Q: What does AM05 give for ordered Sn0.625Si0.375 (No. 8)?
A: The unit cell volume (16 atoms) is 461.6 Å³ and the volume per atom is 28.85 Å³.

Task: estimate the GGA-PBE result for SiSn (No. 38).
Answer: unit cell volume 446.9 Å³, number of formula units Z 8 and volume per atom 27.93 Å³

Task: estimate the r2SCAN+rVV10 result for Li2BeF4 (Fddd).
Answer: unit cell volume (56 atoms) 516.3 Å³

Task: estimate the r2SCAN+rVV10 result for Sn7Ge6PbSi2 (No. 6).
Answer: unit cell volume 452.5 Å³ and number of atoms in the cell 16

Q: What does GFN1-xTB (tight binding) give for SnGeSi6 (No. 160)?
A: The unit cell volume (hexagonal axes) is 557.4 Å³ and the number of formula units Z is 3.

Q: What does r²SCAN give for the barium silver silicide BaAg3Si (No. 129)?
A: The unit cell volume (Z = 2) is 231.6 Å³.

Q: What does r2SCAN+U give for huntite-type terbium ferroborate?
A: The unit cell volume (hexagonal axes, 60 atoms) is 600.0 Å³.

Q: What does r²SCAN give for the francium gold sulfide FrAuS (No. 63)?
A: The unit cell volume is 474.5 Å³ and the number of formula units Z is 4.

Q: What does r²SCAN give for Pb5HfTi4O15 (Cm)?
A: The unit cell volume is 661.5 Å³, the number of formula units Z is 2 and the volume per atom is 13.23 Å³.

Task: estimate the GGA-PBEsol result for the scandium indium gallium nitride Sc6InGaN8 (No. 5).
Answer: unit cell volume (32 atoms) 357.9 Å³ and volume per atom 11.18 Å³

Task: estimate the PET-OMat-S (machine-learned potential) result for the V-W compound V4W5 (No. 139).
Answer: unit cell volume (Z = 2) 268.3 Å³ and volume per atom 14.90 Å³

Task: estimate the HSE result for Lu5BiTe4 (Immm).
Answer: unit cell volume 557.7 Å³, number of formula units Z 2 and volume per atom 27.88 Å³

Task: estimate the r²SCAN result for β-Zr (Im-3m).
Answer: unit cell volume 45.78 Å³, number of atoms in the cell 2 and volume per atom 22.89 Å³

Task: estimate the GGA-PBEsol result for the copper indium tin antimonide Cu2In2SnSb (No. 115).
Answer: unit cell volume (6 atoms) 128.3 Å³

Q: What does r²SCAN give for K2TiSi3O9 (No. 146)?
A: The unit cell volume (hexagonal axes) is 1292 Å³, the number of atoms in the cell is 90 and the volume per atom is 14.36 Å³.

Q: What does LDA+U give for the sodium terbium oxide NaTbO2 (No. 141)?
A: The unit cell volume is 211.3 Å³ and the number of formula units Z is 4.

Q: What does r²SCAN give for the hafnium zinc carbide Hf4ZnC3 (No. 194)?
A: The unit cell volume is 230.3 Å³, the number of formula units Z is 2 and the volume per atom is 14.39 Å³.

Task: estimate the revTPSS result for the potassium hafnium niobium nitride KHf4Nb2N9 (No. 12).
Answer: unit cell volume 501.8 Å³, number of formula units Z 2 and volume per atom 15.68 Å³

Task: estimate the HSE result for the lutetium magnesium tantalum oxide LuMg2TaO6 (No. 8).
Answer: unit cell volume 230.2 Å³ and number of formula units Z 2

Task: estimate the PBE+D3(BJ) result for VZr3SSe7 (No. 156).
Answer: unit cell volume 270.6 Å³, number of formula units Z 1 and volume per atom 22.55 Å³

Q: What does PET-OMat-S (machine-learned potential) give for Rb4Te3Se (No. 6)?
A: The unit cell volume is 325.0 Å³ and the number of formula units Z is 1.

Task: estimate the GFN1-xTB (tight binding) result for the indium gallium phosphide InGaP2 (No. 8).
Answer: unit cell volume 577.2 Å³ and number of formula units Z 6

Q: What does GGA-PBEsol give for CoGaAl (P42/mmc)?
A: The unit cell volume is 86.73 Å³ and the number of formula units Z is 2.

Task: estimate the r²SCAN result for SrSnTeO6 (P-31c).
Answer: unit cell volume 262.8 Å³ and number of atoms in the cell 18